DFT results

anti-rutile dititanium nitride; SCAN; unit cell volume (Z = 2) 73.80 Å³; volume per atom 12.30 Å³
TiCu3 [P63/mmc]; MACE-MPA-0 (machine-learned potential); unit cell volume (Z = 2) 106.3 Å³
V3MnRh6 [P21/m]; r2SCAN; unit cell volume (Z = 2) 271.6 Å³
Ca$_{2}$CdIn [P4/mmm]; PET-OMat-S (machine-learned potential); unit cell volume (Z = 1) 114.8 Å³
Ti$_{2}$CoNiSi$_{2}$ [Pmc2$_{1}$]; r2SCAN+rVV10; unit cell volume 153.4 Å³; number of atoms in the cell 12
LaB$_{5}$C [P4mm]; PBEsol; unit cell volume (Z = 1) 68.67 Å³; volume per atom 9.811 Å³
SrIr$_{3}$B$_{2}$ [P6/mmm]; PBEsol; unit cell volume 80.97 Å³; number of atoms in the cell 6
Au$_{6}$Ag$_{2}$Zn$_{3}$ [C2/m]; PBEsol; unit cell volume 356.3 Å³; number of atoms in the cell 22
CrFe3 [R-3m]; PET-OMat-S (machine-learned potential) (remark: not the ground state); unit cell volume (hexagonal axes) 129.3 Å³; number of atoms in the cell 12
Zn2HgP6F6 [C2/m]; r2SCAN+rVV10; unit cell volume (30 atoms) 476.2 Å³
BaLa3Mg10Si6 [I4mm]; r2SCAN; unit cell volume (Z = 2) 934.9 Å³
V$_{3}$Rh$_{2}$Pt [P4/mmm]; HSE12s; unit cell volume 79.85 Å³; number of formula units Z 1; volume per atom 13.31 Å³
YAgAl [Pnma]; N12; unit cell volume 252.5 Å³; number of atoms in the cell 12
MgNi$_{3}$Mn$_{2}$O$_{8}$ [Imm2]; r2SCAN+U; unit cell volume 285.9 Å³; number of formula units Z 2
Ca$_{2}$Cu(PO$_{4}$)$_{2}$ [C2/m]; r2SCAN+U+rVV10; unit cell volume (26 atoms) 328.6 Å³
In$_{3}$PAs$_{2}$ [P3m1]; GFN1-xTB (tight binding); unit cell volume (Z = 1) 165.1 Å³